DFT results

According to r2SCAN, Ca2CuO2Cl2 [I4/mmm] (at 300 K) has a frequency below which heat is carried (50%) of 82 cm-1 and a frequency below which heat is carried (90%) of 318 cm-1.
According to r2SCAN, Mg1 N5 O2 P3 Sr1 [No. 14] (at T = 600 K) has a frequency below which heat is carried (50%) of 60 cm-1 and a frequency below which heat is carried (90%) of 412 cm-1.
According to r2SCAN, weberite-type Sm₃TaO₇ [No. 20] (at T = 600 K) has a frequency below which heat is carried (50%) of 51 cm-1 and a frequency below which heat is carried (90%) of 205 cm-1.
According to r2SCAN, Al2 Ba2 Ca1 F14 Mg1 [No. 15] (at T = 600 K) has a frequency below which heat is carried (50%) of 51 cm-1 and a frequency below which heat is carried (90%) of 352 cm-1.
At the r2SCAN+rVV10 level, thallium bismuth sulfide [No. 166] (at T = 300 K) shows a frequency below which heat is carried (50%) of 36 cm-1 and a frequency below which heat is carried (90%) of 161 cm-1.
At the r2SCAN level, Ba2MgIrO6 [Fm-3m] (at 600 K) shows a frequency below which heat is carried (50%) of 71 cm-1 and a frequency below which heat is carried (90%) of 177 cm-1.
At the r2SCAN level, Li2 O6 P1 V1 [No. 33] (at T = 300 K) shows a frequency below which heat is carried (50%) of 70 cm-1 and a frequency below which heat is carried (90%) of 150 cm-1.
At the r2SCAN+U level, Mn1 O6 Sb1 Zn2 [No. 1] (at T = 300 K) shows a frequency below which heat is carried (50%) of 60 cm-1 and a frequency below which heat is carried (90%) of 188 cm-1.
According to r2SCAN+U, vanadium dioxide [No. 62] (at T = 300 K) has a frequency below which heat is carried (50%) of 82 cm-1 and a frequency below which heat is carried (90%) of 293 cm-1.
At the r2SCAN+U level, Sr3ZnNiO6 [R-3c] (at 600 K) shows a frequency below which heat is carried (50%) of 60 cm-1 and a frequency below which heat is carried (90%) of 246 cm-1.
According to r2SCAN, Na3BiMg2O6 [C2/m] (at 600 K) has a frequency below which heat is carried (50%) of 80 cm-1 and a frequency below which heat is carried (90%) of 260 cm-1.
At the r2SCAN level, Mg30CdZnO32 [P4/mmm] (at 300 K) shows a frequency below which heat is carried (50%) of 68 cm-1 and a frequency below which heat is carried (90%) of 284 cm-1.
According to r2SCAN+rVV10, Cd2 Se3 Zn1 [No. 44] (at T = 300 K) has a frequency below which heat is carried (50%) of 28 cm-1 and a frequency below which heat is carried (90%) of 73 cm-1.
At the r2SCAN+U level, RbV(SO4)2 [R-3] (at 600 K) shows a frequency below which heat is carried (50%) of 71 cm-1 and a frequency below which heat is carried (90%) of 415 cm-1.
According to r2SCAN, Bi2 Ca1 O6 [No. 136] (at T = 300 K) has a frequency below which heat is carried (50%) of 55 cm-1 and a frequency below which heat is carried (90%) of 137 cm-1.
According to r2SCAN+U, t-lithium iron(III) oxide [No. 33] (at T = 300 K) has a frequency below which heat is carried (50%) of 76 cm-1 and a frequency below which heat is carried (90%) of 176 cm-1.
At the r2SCAN level, Al2 Au1 Cu1 O4 [No. 187] (at T = 300 K) shows a frequency below which heat is carried (50%) of 127 cm-1 and a frequency below which heat is carried (90%) of 385 cm-1.
According to r2SCAN, beta-Ti₂Se (at T = 300 K) has a frequency below which heat is carried (50%) of 73 cm-1 and a frequency below which heat is carried (90%) of 157 cm-1.
According to r2SCAN, Ba1 O5 Tm2 Zn1 [No. 62] (at T = 600 K) has a frequency below which heat is carried (50%) of 51 cm-1 and a frequency below which heat is carried (90%) of 172 cm-1.
According to r2SCAN, Ba2 La2 O12 W2 Zn1 [No. 148] (at T = 300 K) has a frequency below which heat is carried (50%) of 50 cm-1 and a frequency below which heat is carried (90%) of 191 cm-1.
At the r2SCAN level, zirconium digermanide [No. 63] (at T = 300 K) shows a frequency below which heat is carried (50%) of 113 cm-1 and a frequency below which heat is carried (90%) of 171 cm-1.
According to r2SCAN, ZnTiN2 [I-42d] (at 600 K) has a frequency below which heat is carried (50%) of 71 cm-1 and a frequency below which heat is carried (90%) of 147 cm-1.
At the r2SCAN level, Ag1 C2 Mg1 O6 [No. 2] (at T = 600 K) shows a frequency below which heat is carried (50%) of 78 cm-1 and a frequency below which heat is carried (90%) of 225 cm-1.
At the r2SCAN+rVV10 level, As1 Ba1 F1 [No. 63] (at T = 300 K) shows a frequency below which heat is carried (50%) of 56 cm-1 and a frequency below which heat is carried (90%) of 101 cm-1.
At the r2SCAN+rVV10 level, Al4 As1 Sb3 [No. 215] (at T = 600 K) shows a frequency below which heat is carried (50%) of 49 cm-1 and a frequency below which heat is carried (90%) of 96 cm-1.
At the r2SCAN+rVV10 level, Ba1 Cu1 In1 Se3 [No. 63] (at T = 300 K) shows a frequency below which heat is carried (50%) of 41 cm-1 and a frequency below which heat is carried (90%) of 103 cm-1.
At the r2SCAN level, Fe1 O1 Pd1 Te1 [No. 129] (at T = 300 K) shows a frequency below which heat is carried (50%) of 71 cm-1 and a frequency below which heat is carried (90%) of 259 cm-1.
At the r2SCAN level, half-Heusler ScNiBi (at T = 300 K) shows a frequency below which heat is carried (50%) of 61 cm-1 and a frequency below which heat is carried (90%) of 98 cm-1.
At the r2SCAN+rVV10 level, Al1 As1 Ga1 Sb1 [No. 160] (at T = 300 K) shows a frequency below which heat is carried (50%) of 51 cm-1 and a frequency below which heat is carried (90%) of 96 cm-1.
At the r2SCAN level, Ag1 Ba4 Cu1 O6 [No. 63] (at T = 300 K) shows a frequency below which heat is carried (50%) of 43 cm-1 and a frequency below which heat is carried (90%) of 124 cm-1.
According to r2SCAN, C2 La2 N4 O1 [No. 15] (at T = 600 K) has a frequency below which heat is carried (50%) of 52 cm-1 and a frequency below which heat is carried (90%) of 131 cm-1.
According to r2SCAN, chalcopyrite magnesium germanium phosphide (at T = 300 K) has a frequency below which heat is carried (50%) of 60 cm-1 and a frequency below which heat is carried (90%) of 145 cm-1.